Hf2ZrWN4 (space group P3m1, no. 156)
functional: DFT (r2SCAN)
resistivity ρ at 300 K: 64.8 μΩ·cm

NaCuZrCl6 (space group P-31c, no. 163)
functional: r2SCAN + SOC
spin-splitting energy ΔE (VB): 0.00 meV
spin-splitting parameter α of the valence band: 0.00 eV Å
spin splitting ΔCB: 0.00 meV
conduction-band spin-splitting coefficient α: 0.00 eV Å

amorphous Sn0.66In0.34O1.83
functional: DFT (r2SCAN)
remark: a learned potential made the glass
static dielectric constant: 15.632

Ba2SmMgN3 (space group P21/m, no. 11)
functional: DFT (r2SCAN)
remark: 4f moments left out
magnetization M: 0.00 μB per atom

IrSbTe (space group P213, no. 198)
functional: hybrid DFT (HSE06)
calculated lowest direct bandgap: 1.61 eV
calculated Eg^SOC: 1.22 eV

LaTixSc1−xO3 (x = 0.375) (space group Pnma, no. 62), substitutionally disordered alloy
functional: r2SCAN+U
heat of formation: -3.79 eV/atom

Mn2FeGa3 (space group P4/mmm)
functional: PBEsol+DMFT
highest long-lived on-site d-electron moment in the paramagnetic (PM) phase: 2.458 μB
maximum equal-time d-shell moment: 2.909 μB

FeIr3Ga2 (space group P4/mmm, no. 123), biaxially strained by +2% in the (110) plane
functional: DFT-PBEsol
V/N: 13.8 Å^3/atom

TeSeO4 (space group Cc, no. 9), hole-type charge carriers
functional: HSE06 + SOC
S at carrier concentration 1e+18 cm⁻³ and T = 900 K: 788 uV/K
S at carrier concentration 1e+19 cm⁻³ and T = 900 K: 589 uV/K
S at carrier concentration 1e+20 cm⁻³ and T = 900 K: 391 uV/K
S at carrier concentration 1e+21 cm⁻³ and T = 900 K: 195 uV/K

Nb2PtSe4S2 (space group C2/m, no. 12)
functional: r2SCAN+rVV10
heat of formation: -0.86 eV/atom

Ca3NiPd6Pt2 (space group R-3m, no. 166)
functional: DFT (r2SCAN)
V/N: 17.9 Å^3/atom

K3HBrCl (space group P21/m, no. 11)
functional: r2SCAN+rVV10
V/N: 29.4 Å^3/atom

BaMgZn2F8 (space group P-1)
functional: DFT (r2SCAN)
frequency of the strongest IR mode: 408 cm⁻¹
integrated molar absorption coefficient of the strongest IR band: 520 km/mol
total infrared absorption intensity: 2706 km/mol
highest polar LO phonon frequency: 554 cm⁻¹

Li3B5O8(OH)2 (space group P41212)
functional: DFT (r2SCAN)
m* of holes parallel to the (001) plane: 21 mₑ
c-axis hole effective mass: 39 mₑ

Ta5V (space group Cmmm, no. 65), biaxially strained by +2.25% in the (010) plane
functional: DFT-PBEsol
softest optical mode frequency at q = 0 (negative if unstable): 79.98 cm⁻¹

Ba3ZnNb2O9 (space group P-3m1, no. 164)
functional: DFT (r2SCAN)
average self-force constant of Ba: 110 N/m
average self-force constant of Zn: 106 N/m
average self-force constant of Nb: 464 N/m
average self-force constant of O: 170 N/m